{"formula": "Co3Cd2", "sg": "P4/mmm", "xc": "DFT-PBEsol", "unit-cell volume [Å³]": 137.9, "number of atoms in the cell": 10}
{"formula": "MgCuGa", "sg": "Amm2", "xc": "DFT-r2SCAN", "unit cell volume (Z = 8) [Å³]": 371.8}